DFT results

Task: estimate the r²SCAN result for CsAgBr₃ (I4/mmm).
Answer: unit cell volume (Z = 4) 650.8 Å³

Task: estimate the r²SCAN result for ZrCuSi (P4/nmm).
Answer: unit-cell volume 93.48 Å³, number of atoms in the cell 6 and volume per atom 15.58 Å³

Q: What does r²SCAN give for NbFe4Al8 (I4/mmm)?
A: The volume of the unit cell is 358.3 Å³, the number of atoms in the cell is 26 and the volume per atom is 13.78 Å³.

Q: What does r²SCAN give for Ca₂WO₅ (C2/c)?
A: The cell volume V (32 atoms) is 419.8 Å³.

Task: estimate the OFR2 result for Sr₂PtAl (R3m).
Answer: volume of the conventional unit cell (hexagonal axes) 397.8 Å³ and number of formula units Z 3

Task: estimate the GGA-PBEsol result for Al₃BAs₄ (Amm2).
Answer: unit cell volume 326.8 Å³, number of formula units Z 2 and volume per atom 20.42 Å³

Q: What does HSE give for MgTe (P4₂/mnm)?
A: The unit cell volume (8 atoms) is 281.5 Å³ and the volume per atom is 35.18 Å³.

Q: What does GGA-PBEsol give for BaAl2HfO6 (R32)?
A: The unit cell volume (hexagonal axes, 30 atoms) is 321.6 Å³ and the volume per atom is 10.72 Å³.

Q: What does SevenNet-l3i5 (machine-learned potential) give for GeSiCSn (P3m1)?
A: The volume of the conventional unit cell (Z = 1) is 74.06 Å³.

Task: estimate the GGA-PBEsol result for Mg₅Co₉Sb₇ (P-6).
Answer: cell volume V (Z = 1) 345.4 Å³

Task: estimate the r²SCAN result for AuTaN₂ (P4₂/mcm).
Answer: volume of the conventional unit cell (8 atoms) 130.8 Å³

Task: estimate the r²SCAN result for GaO (Pnnm).
Answer: cell volume 118.4 Å³ and number of formula units Z 4